We ran PBEsol+DMFT on RhNi$_3$Cu$_4$ (I4/mmm) (under 5 GPa pressure) and found that its Sommerfeld constant is 68.208 mJ/(mol K²). We ran PBEsol+DMFT on CrVMoWC₂ (P4mm, #99) (in the NbMoVCrC₂ lattice) and found that its Sommerfeld constant is 8.100 mJ/(mol K²).